Hg3SSeTe (Imm2), neutral Se-on-Te antisite, 30-atom cell by r²SCAN -> mean outward relaxation of the nearest neighbours around the defect -0.120 angstrom, largest host-atom relaxation distance 0.133 angstrom
Mo<sub>2</sub>Re<sub>2</sub>S<sub>5</sub>Te<sub>3</sub> (No. 6), neutral point defect V<sub>Te</sub> (site 3 of 3), 48-atom simulation cell by r2SCAN+rVV10 -> mean outward relaxation of the nearest neighbours around the defect -0.123 angstrom, largest host-atom relaxation distance 0.375 angstrom
RuAg<sub>2</sub>Zn<sub>5</sub> (No. 69), neutral point defect V<sub>Ag</sub>, 32-atom simulation cell by r²SCAN -> mean outward relaxation of the nearest neighbours around the defect -0.060 angstrom, largest host-atom relaxation distance 0.230 angstrom
In2Ga2S3Te (P3m1), neutral In vacancy (site 1 of 2), 32-atom cell by r2SCAN+D3(BJ) -> mean outward relaxation of the nearest neighbours around the defect -0.059 angstrom, largest host-atom relaxation distance 0.746 angstrom
Ca<sub>2</sub>Ni<sub>3</sub>P<sub>4</sub> (No. 115), neutral point defect V<sub>Ca</sub>, 36-atom simulation cell by r²SCAN -> mean outward relaxation of the nearest neighbours around the defect -0.028 angstrom, largest host-atom relaxation distance 0.049 angstrom
Au4AgCu2 (Pbam), neutral Au-on-Ag antisite, 28-atom cell by r²SCAN -> mean outward relaxation of the nearest neighbours around the defect -0.003 angstrom, largest host-atom relaxation distance 0.045 angstrom
Hf<sub>3</sub>Rh<sub>3</sub>Ni<sub>2</sub>B (No. 189), neutral point defect Rh<sub>Hf</sub>, 27-atom simulation cell by r²SCAN -> mean outward relaxation of the nearest neighbours around the defect -0.057 angstrom, largest host-atom relaxation distance 0.180 angstrom
Ag<sub>9</sub>BS<sub>6</sub> (No. 1), neutral point defect V<sub>Ag</sub> (site 9 of 9), 32-atom simulation cell by r²SCAN -> mean outward relaxation of the nearest neighbours around the defect -0.013 angstrom, largest host-atom relaxation distance 2.621 angstrom